Computed values

crystal & symmetry & system & method & E$_{surf}$ [J/m2] \\
\hline
Ga$_2$Nb$_4$O$_{13}$ & C2/m & (11$\bar{1}$) face & DFT (r2SCAN) & 0.91 \\
Si$_2$O$_3$F$_2$ & P6mm & (10$\bar{1}$0) face & DFT (r2SCAN) & 1.00 \\
NiAs-type CoAs & - & (10$\bar{1}$1) face & r2SCAN+rVV10 & 1.48 \\
Th$_3$Pd$_2$Ge$_4$ & C2/m & (001) face & DFT (r2SCAN) & 1.22 \\
Ta$_3$Sn & Pm$\bar{3}$n & (310) face & DFT (r2SCAN) & 2.22 \\
C$_{10}$H$_8$CdCl$_2$N$_2$ & Pban & (010) face, terminated by 2 H over 2 H and Cl & r2SCAN+rVV10 & 0.16 \\
Sc$_3$Au$_2$Ga$_4$ & C2/m & (001) face, film thickness 21.9 Å & PET-MAD-S 1.6 (machine-learned potential) & 1.25 \\
Mn5Si3-type Ti$_5$Si$_3$ & - & (10$\bar{1}$0) face & DFT (r2SCAN) & 2.44 \\